First-principles data

According to GGA-PBEsol, gallium aluminum arsenide (GaAlAs2) (space group Cm) has a conventional cell volume of 365.2 Å³, a number of formula units Z of 4 and a volume per atom of 22.82 Å³. According to GGA-PBEsol, KNaCdSnS4 (space group I-4) has a unit cell volume (Z = 2) of 420.1 Å³ and a volume per atom of 26.25 Å³. According to PET-OMAD-S (machine-learned potential), ordered W0.5Mo0.5GeSi (space group Amm2) has a unit cell volume of 338.0 Å³ and a number of atoms in the cell of 24. According to SevenNet-l3i5 (machine-learned potential), Pb7S2SeTe4 (space group R3m) has a cell volume V (hexagonal axes) of 1349 Å³ and a number of formula units Z of 3. According to r²SCAN, gallium aluminum nitride (GaAl4N5) (space group I4/m) has a cell volume of 169.2 Å³ and a number of formula units Z of 2. At the r²SCAN level, PbO2 (plumbic oxide) (space group Pnma) shows a unit-cell volume of 150.4 Å³ and a number of formula units Z of 4. At the r²SCAN level, cesium calcium nickel chloride (Cs2CaNiCl6) (space group P-6m2) shows a volume of the unit cell of 600.0 Å³, a number of atoms in the cell of 20 and a volume per atom of 30.00 Å³. At the GGA-PBEsol level, Sr2CPNIBr (space group Pm) shows a unit-cell volume (Z = 2) of 388.0 Å³ and a volume per atom of 27.72 Å³. At the r2SCAN+rVV10 level, ZrP2Se6 (space group R3) shows a unit cell volume (hexagonal axes) of 733.0 Å³, a number of formula units Z of 3 and a volume per atom of 27.15 Å³. At the PET-OMat-S (machine-learned potential) level, LaFeO2S (space group P4/mmm) shows a volume of the unit cell (Z = 1) of 76.56 Å³. At the GGA-PBEsol level, ordered SnS0.5Se0.5 (space group R-3m) shows a conventional cell volume (hexagonal axes, 12 atoms) of 299.8 Å³. At the GGA-PBEsol level, BaZrNb2O8 (space group P-3m1) shows a cell volume of 215.0 Å³, a number of atoms in the cell of 12 and a volume per atom of 17.92 Å³. At the PET-MAD-S 1.6 (machine-learned potential) level, Na2CaBe2F8 (space group R-3m) shows a volume of the unit cell (hexagonal axes) of 424.3 Å³ and a number of formula units Z of 3. At the HSE03 level, RhAg2Cu2Al5 intermetallic (space group Cm) shows a volume of the unit cell (20 atoms) of 311.3 Å³. According to HSE, lanthanum iron antimonide (La3FeSb) (space group P4mm) has a unit cell volume (Z = 1) of 144.4 Å³. At the PET-OMAD-S (machine-learned potential) level, FeB-type lanthanum monosilicide (space group Pnma) shows a cell volume V (8 atoms) of 198.3 Å³. According to PET-MAD-S 1.6 (machine-learned potential), cadmium aluminum telluride (CdAl2Te4) (space group P-42m) has a unit cell volume of 229.7 Å³, a number of formula units Z of 1 and a volume per atom of 32.82 Å³. At the MACE-MPA-0 (machine-learned potential) level, iron germanide (Fe2Ge3) (space group P-4c2) shows a volume of the unit cell (20 atoms) of 271.9 Å³. At the PET-OMat-S (machine-learned potential) level, titanium vanadium oxide (TiV3O8) (space group Imm2) shows a volume of the conventional unit cell of 499.2 Å³ and a number of formula units Z of 4. According to vdW-DF-C09, Al2BiSbO8 (space group Immm) has a cell volume V of 267.3 Å³, a number of atoms in the cell of 24 and a volume per atom of 11.14 Å³. At the GGA-PBEsol level, CuAl5 (space group Cmmm) shows a cell volume V of 182.7 Å³ and a number of formula units Z of 2. According to SevenNet-l3i5 (machine-learned potential), Ba2CaNi3Sn3Ge6 (space group Fmm2) has a unit cell volume (60 atoms) of 1318 Å³. According to r²SCAN, TiTa7 intermetallic (space group P4/mmm) has a unit cell volume (Z = 1) of 143.3 Å³. At the MACE-MPA-0 (machine-learned potential) level, PbGe4Se3Te2 (space group I4mm) shows a unit cell volume of 540.4 Å³ and a number of atoms in the cell of 20. At the r²SCAN level, Mo2RuCu intermetallic (space group P4mm) shows a unit cell volume of 56.78 Å³ and a number of formula units Z of 1. At the PET-OMAD-S (machine-learned potential) level, SrCl2 (strontium dichloride) (space group Pnnm) shows a conventional cell volume (Z = 2) of 195.1 Å³. According to r²SCAN, YTaO4 (yttrium orthotantalate) (space group P-4m2) has a cell volume V of 68.58 Å³, a number of atoms in the cell of 6 and a volume per atom of 11.43 Å³. At the HSE level, ordered In0.75Al0.25P0.5As0.5 (space group Cm) shows a volume of the unit cell (16 atoms) of 408.7 Å³. According to r²SCAN, MgZrFe4 intermetallic (space group F-43m) has a volume of the conventional unit cell (24 atoms) of 345.3 Å³. At the GGA-PBEsol level, MgCu3S2TeSe (space group Pm) shows a unit cell volume (Z = 1) of 164.6 Å³. According to r2SCAN+U, rubidium calcium plutonium bromide (RbCaPuBr6) (space group P-31c) has a unit cell volume of 724.0 Å³ and a number of atoms in the cell of 18. According to r²SCAN, NbCo2Rh5 intermetallic (space group P4/mmm) has a conventional cell volume of 217.8 Å³, a number of atoms in the cell of 16 and a volume per atom of 13.61 Å³.